yttrium palladium silicide (YPdSi2) (space group #62), (100) slab, outermost layer 2 Pd, subsurface Y by r2SCAN → work function 3.73 eV
rubidium cerium fluoride (RbCeF5) (space group #15) by HSE06 → calculated least direct gap 4.74 eV, calculated band gap with spin-orbit coupling 4.61 eV, calculated least direct gap with spin-orbit coupling 4.62 eV
rubidium manganese chloride (Rb2MnCl6) (space group #225), calculated at 300 K by r²SCAN+U+rVV10 → lattice thermal conductivity 1.1 W/(m K), isotopically pure lattice thermal conductivity 1.1 W/(m K), lattice thermal conductivity in 100 nm grains 0.91 W/(m K), lattice thermal diffusivity 0.70 mm²/s, isochoric heat capacity 1.51 MJ/(m³ K), heat capacity weighted anharmonic linewidth percent of frequency 4.1
chromium titanium nitride (CrTi5N6) (space group #12) by r2SCAN → elastic constant (C46) 33.0 GPa
LaIrAuSn2 (space group P4/nmm) by r2SCAN → plasma frequency 4.53 eV, rms Fermi velocity 6.01 ×10⁵ m/s, resistivity times mean free path 15.2 ×10⁻¹⁶ Ω m², lowest plasma frequency 3.14 eV, highest plasma frequency 5.08 eV, resistivity times mean free path along best axis 12.5 ×10⁻¹⁶ Ω m²
sodium copper nickel fluoride (NaCuNi2F8) (space group #65) by HSE06 → sizes of the largest moments within atomic spheres (Ni) 1.71 μB, sizes of the largest moments within atomic spheres (Cu) 1.25 μB
xenotime YPO4 (space group #141), substitutional nitrogen on the oxygen site (NO) by r²SCAN with HSE06 band edges → transition level above valence band (+1/0) 1.43 eV, transition level below conduction band (+1/0) 6.39 eV, transition level above valence band (0/-1) 2.86 eV, transition level below conduction band (0/-1) 4.96 eV
PbV6O11 (space group Cc) by r²SCAN+U → elastic constant (C11) 311 GPa, elastic constant (C12) 143 GPa, elastic constant (C13) 103 GPa, elastic constant (C22) 304 GPa, elastic constant (C23) 116 GPa, elastic constant (C33) 206 GPa